{"formula": "AlInP₂ (100) [P4̄m2] [zincblende (110)] with an indium monoselenide (0001) [P6₃/mmc] overlayer", "xc": "r2SCAN+rVV10 with HSE06 band edges", "VBO (InSe − AlInP₂) [eV]": 0.04, "CBO (InSe − AlInP₂) [eV]": -1.02}
{"formula": "zinc selenide (110) [F4̄3m] with an AgIn₅Se₈ (001) [P4̄2m] overlayer", "xc": "r2SCAN+rVV10 with HSE06 band edges", "VBO (AgIn₅Se₈ − ZnSe) [eV]": 0.440, "CBO (AgIn₅Se₈ − ZnSe) [eV]": -0.721}